| Formula | Space group | System | Theory | Result |
|---|---|---|---|---|
| ThNBr | P4/nmm | 300 K | r2SCAN+rVV10 | third-order force as a percentage of the second-order force for classical thermal displacements 11; percentage contribution of four-phonon processes to the scattering of heat-carrying phonons 10; Wigner coherence term as a percentage of total κL 1 |
| Sr2SmNbO6 | P21/c | 300 K | r²SCAN | third-order force as a percentage of the second-order force for classical thermal displacements 16; percentage contribution of four-phonon processes to the scattering of heat-carrying phonons 14; Wigner coherence term as a percentage of total κL 22 |
| NdYb3S6 | P21/m | at 600 K | r2SCAN+rVV10 | third-order force as a percentage of the second-order force for classical thermal displacements 28; percentage contribution of four-phonon processes to the scattering of heat-carrying phonons 10; Wigner coherence term as a percentage of total κL 11 |
| Ba4SeS3 | P2/m | 300 K | r2SCAN+rVV10 | third-order force as a percentage of the second-order force for classical thermal displacements 19; percentage contribution of four-phonon processes to the scattering of heat-carrying phonons 6; Wigner coherence term as a percentage of total κL 3 |
| Gd2HfO5 | Pnma | 300 K | r²SCAN | third-order force as a percentage of the second-order force for classical thermal displacements 15; percentage contribution of four-phonon processes to the scattering of heat-carrying phonons 3; Wigner coherence term as a percentage of total κL 8 |
| Na5Tm4Si4O16F | I-4 | at 300 K | r²SCAN | third-order force as a percentage of the second-order force for classical thermal displacements 14; percentage contribution of four-phonon processes to the scattering of heat-carrying phonons 17; Wigner coherence term as a percentage of total κL 28 |
| MgCr2Te4 | Fd-3m | 600 K | r2SCAN+rVV10 | third-order force as a percentage of the second-order force for classical thermal displacements 25; percentage contribution of four-phonon processes to the scattering of heat-carrying phonons 13; Wigner coherence term as a percentage of total κL 3 |
| MgZnO2 | Pna21 | at 600 K | r²SCAN | third-order force as a percentage of the second-order force for classical thermal displacements 28; percentage contribution of four-phonon processes to the scattering of heat-carrying phonons 12; Wigner coherence term as a percentage of total κL 4 |
| SnS2 | Fd-3m | at 600 K | r²SCAN | third-order force as a percentage of the second-order force for classical thermal displacements 22; percentage contribution of four-phonon processes to the scattering of heat-carrying phonons 7; Wigner coherence term as a percentage of total κL 10 |
| CoMnV4O12 | P1 | at 300 K | r2SCAN+U | third-order force as a percentage of the second-order force for classical thermal displacements 16; percentage contribution of four-phonon processes to the scattering of heat-carrying phonons 29; Wigner coherence term as a percentage of total κL 22 |
| CoMnCr4S8 | F-43m | 600 K | r²SCAN | third-order force as a percentage of the second-order force for classical thermal displacements 23; percentage contribution of four-phonon processes to the scattering of heat-carrying phonons 8; Wigner coherence term as a percentage of total κL 4 |
| La2Zr2O5Se2 | I4/mmm | 300 K | r²SCAN | third-order force as a percentage of the second-order force for classical thermal displacements 15; percentage contribution of four-phonon processes to the scattering of heat-carrying phonons 8; Wigner coherence term as a percentage of total κL 4 |
| IrGeP | Pmn21 | 300 K | r²SCAN | third-order force as a percentage of the second-order force for classical thermal displacements 13; percentage contribution of four-phonon processes to the scattering of heat-carrying phonons 3; Wigner coherence term as a percentage of total κL 0.00 |
| ZnCoFe4O8 | F-43m | at 600 K | r2SCAN+U | third-order force as a percentage of the second-order force for classical thermal displacements 24; percentage contribution of four-phonon processes to the scattering of heat-carrying phonons 10; Wigner coherence term as a percentage of total κL 7 |
| Sr3CoRuO6 | C2/c | 300 K | r2SCAN+U | third-order force as a percentage of the second-order force for classical thermal displacements 16; percentage contribution of four-phonon processes to the scattering of heat-carrying phonons 11; Wigner coherence term as a percentage of total κL 15 |
| 1T-PtS2 | P-3m1 | 300 K | r2SCAN+rVV10 | third-order force as a percentage of the second-order force for classical thermal displacements 12; percentage contribution of four-phonon processes to the scattering of heat-carrying phonons 4; Wigner coherence term as a percentage of total κL 0.00 |
| MgPt3(SO4)6 | R3 | at 300 K | r²SCAN | third-order force as a percentage of the second-order force for classical thermal displacements 13 |
| LiTbO2 | Pnma | 300 K | r²SCAN | third-order force as a percentage of the second-order force for classical thermal displacements 18; percentage contribution of four-phonon processes to the scattering of heat-carrying phonons 9; Wigner coherence term as a percentage of total κL 7 |
| YCo3O6 | C2/m | 300 K | r2SCAN+U | third-order force as a percentage of the second-order force for classical thermal displacements 13; percentage contribution of four-phonon processes to the scattering of heat-carrying phonons 4; Wigner coherence term as a percentage of total κL 1 |
| Y2CuB4O10 | P21/c | 600 K | r²SCAN | third-order force as a percentage of the second-order force for classical thermal displacements 16; percentage contribution of four-phonon processes to the scattering of heat-carrying phonons 8; Wigner coherence term as a percentage of total κL 23 |
| Zn2ScSbO6 | R3 | 300 K | r²SCAN | third-order force as a percentage of the second-order force for classical thermal displacements 16; percentage contribution of four-phonon processes to the scattering of heat-carrying phonons 17; Wigner coherence term as a percentage of total κL 10 |
| BaSr3Ge2 | Pmc21 | at 600 K | r²SCAN | third-order force as a percentage of the second-order force for classical thermal displacements 26; percentage contribution of four-phonon processes to the scattering of heat-carrying phonons 21; Wigner coherence term as a percentage of total κL 43 |
| InGeNbO6 | P42nm | at 300 K | r²SCAN | third-order force as a percentage of the second-order force for classical thermal displacements 13; percentage contribution of four-phonon processes to the scattering of heat-carrying phonons 4; Wigner coherence term as a percentage of total κL 6 |
| Ca2NiTeO6 | P21/c | 600 K | r2SCAN+U | third-order force as a percentage of the second-order force for classical thermal displacements 20; percentage contribution of four-phonon processes to the scattering of heat-carrying phonons 14; Wigner coherence term as a percentage of total κL 22 |
| PtGaCrO6 | P42nm | 300 K | r²SCAN | third-order force as a percentage of the second-order force for classical thermal displacements 13; percentage contribution of four-phonon processes to the scattering of heat-carrying phonons 3; Wigner coherence term as a percentage of total κL 1 |
| La2HfO5 | Pnma | at 600 K | r²SCAN | third-order force as a percentage of the second-order force for classical thermal displacements 20; percentage contribution of four-phonon processes to the scattering of heat-carrying phonons 8; Wigner coherence term as a percentage of total κL 20 |
| Sr3Mg2Cu2As4 | P-3m1 | 300 K | r²SCAN | third-order force as a percentage of the second-order force for classical thermal displacements 20; percentage contribution of four-phonon processes to the scattering of heat-carrying phonons 7; Wigner coherence term as a percentage of total κL 4 |
| Ba2YInO5 | Cmc21 | 300 K | r²SCAN | third-order force as a percentage of the second-order force for classical thermal displacements 19; percentage contribution of four-phonon processes to the scattering of heat-carrying phonons 11; Wigner coherence term as a percentage of total κL 13 |
| norbergite (Mg3SiO4F2) | - | 600 K | r²SCAN | third-order force as a percentage of the second-order force for classical thermal displacements 20; percentage contribution of four-phonon processes to the scattering of heat-carrying phonons 8; Wigner coherence term as a percentage of total κL 20 |
| Cs2Pd3Se4 | Fmmm | at 300 K | r2SCAN+rVV10 | third-order force as a percentage of the second-order force for classical thermal displacements 22; percentage contribution of four-phonon processes to the scattering of heat-carrying phonons 13; Wigner coherence term as a percentage of total κL 4 |
| ScFe2Si2 | Pbcm | 600 K | r²SCAN | third-order force as a percentage of the second-order force for classical thermal displacements 19; percentage contribution of four-phonon processes to the scattering of heat-carrying phonons 7; Wigner coherence term as a percentage of total κL 6 |
| Ca2PbAlF9 | P-1 | at 300 K | r2SCAN+rVV10 | third-order force as a percentage of the second-order force for classical thermal displacements 17; percentage contribution of four-phonon processes to the scattering of heat-carrying phonons 11; Wigner coherence term as a percentage of total κL 37 |